DFT results

V4ZnC2Sb (space group P-6m2); PBEsol+DMFT; Sommerfeld parameter γ 25.136 mJ/(mol K²)
Pt2Ni (space group I4/mmm); PBEsol+DMFT; Sommerfeld parameter γ 16.707 mJ/(mol K²)
La2Ni2AsP (space group Amm2); PBEsol+DMFT; Sommerfeld parameter γ 7.176 mJ/(mol K²)
Nb6CoRh (space group Pm-3); PBEsol+DMFT; Sommerfeld parameter γ 19.472 mJ/(mol K²)
AlB2-type CrB2 (space group P6/mmm), -1% biaxial strain in the (0001) plane; PBEsol+DMFT; Sommerfeld parameter γ 13.758 mJ/(mol K²) [experiment: unstrained CrB2 (P6/mmm): Sommerfeld coefficient = 13.59 mJ/(mol K²)]
NbIr (space group P4/mmm), -0.8% biaxial strain in the (100) plane; PBEsol+DMFT; Sommerfeld parameter γ 4.068 mJ/(mol K²)
BaRhGa3 (space group I4mm); PBEsol+DMFT; Sommerfeld parameter γ 7.700 mJ/(mol K²)
Sc2Ni2Se7 (space group Fd-3m); PBEsol+DMFT; Sommerfeld parameter γ 16.10 mJ/(mol K²)
Y3Co2Ga (space group P4/mmm), -1.5% biaxial strain in the (001) plane; PBEsol+DMFT; Sommerfeld parameter γ 26.160 mJ/(mol K²)
ZrPdGa (space group P6_3/mmc); PBEsol+DMFT; Sommerfeld parameter γ 3.897 mJ/(mol K²)
NbPbAs (space group P4/nmm); PBEsol+DMFT; Sommerfeld parameter γ 4.866 mJ/(mol K²)
RuBi2 (space group Pnnm); PBEsol+DMFT; Sommerfeld parameter γ 1.992 mJ/(mol K²)
MoMnAs (space group F-43m); PBEsol+DMFT; Sommerfeld parameter γ 1.656 mJ/(mol K²)
Pd8TeSe (space group C2), +2% biaxial strain in the (001) plane; PBEsol+DMFT; Sommerfeld parameter γ 16.82 mJ/(mol K²)
Cr5Ir (space group P4/mmm); PBEsol+DMFT; Sommerfeld parameter γ 31.080 mJ/(mol K²)
Ba2NiLi (space group R3m); PBEsol+DMFT; Sommerfeld parameter γ 17.964 mJ/(mol K²)
TiNiP (space group P-6m2); PBEsol+DMFT; Sommerfeld parameter γ 6.705 mJ/(mol K²)
Ni2AuAgSn4 (space group P2/m); PBEsol+DMFT; Sommerfeld parameter γ 9.832 mJ/(mol K²)
TaRh (space group Pmma); PBEsol+DMFT; Sommerfeld parameter γ 4.210 mJ/(mol K²)
chromium titanium aluminum carbide (TiCr2AlC2) (space group P6_3/mmc); PBEsol+DMFT; Sommerfeld parameter γ 17.202 mJ/(mol K²)
Zr2TiSi2 (space group P4/mbm), (100)-oriented surface, 3.4 Å film; PBEsol+DMFT; Sommerfeld parameter γ 26.740 mJ/(mol K²)
InAuNiSn (space group P3m1); PBEsol+DMFT; Sommerfeld parameter γ 5.520 mJ/(mol K²)
Ni2CuIn (space group I4/mmm); PBEsol+DMFT; Sommerfeld parameter γ 4.288 mJ/(mol K²)
V (space group Im-3m); PBEsol+DMFT; Sommerfeld parameter γ 5.583 mJ/(mol K²) [experiment: Sommerfeld coefficient = 9.2 mJ/(mol K²) (bcc, specific heat)]
MoZn2Al (space group P4/mmm), +4.5% shear strain between [100] and [001]; PBEsol+DMFT; Sommerfeld parameter γ 7.832 mJ/(mol K²)
Mn2ZrGe2, (100) film, about 8 Å thick (on the ordered crystal's own axes), with Ti for the outermost Mn; PBEsol+DMFT; Sommerfeld parameter γ 14.935 mJ/(mol K²)
Sc6RuTe2 (space group P-62m), -1.5% uniaxial strain along [1-100]; PBEsol+DMFT; Sommerfeld parameter γ 25.659 mJ/(mol K²)
ThCr2Si2-type LaNi2As2; PBEsol+DMFT; Sommerfeld parameter γ 6.220 mJ/(mol K²)
Co2Al (space group Cmmm), (100)-oriented surface, 6.0 Å film; PBEsol+DMFT; Sommerfeld parameter γ 58.68 mJ/(mol K²)
TiTa5C3 (space group R3); PBEsol+DMFT; Sommerfeld parameter γ 9.909 mJ/(mol K²)
Y2Ni2Te (space group P-6m2); PBEsol+DMFT; Sommerfeld parameter γ 16.410 mJ/(mol K²)
MgWMn2B4 (space group Pmmm); PBEsol+DMFT; Sommerfeld parameter γ 20.968 mJ/(mol K²)